DFT results

When MgGd₃O (magnesium gadolinium oxide) (R3̄m) is calculated with MACE-MPA-0 (machine-learned potential), the cell volume V (hexagonal axes, 15 atoms) is 352.7 Å³.
We ran MACE-MPA-0 (machine-learned potential) on intermetallic Sc₂Pd₂Sn (R3̄m) and found that its unit cell volume (hexagonal axes, Z = 3) is 279.1 Å³.